DFT results

Within r2SCAN+U shifted to the HSE06 gap, TlNiP3O9 (space group R3) is found to have a refractive index n (λ → ∞) of 1.63, a high-frequency dielectric constant ε∞ of 2.65, an index of refraction n for 589 nm light of 1.65, a Δn(λ → ∞) of 0.007, a double refraction for 589 nm light of 0.008 and a reciprocal dispersive power of 53.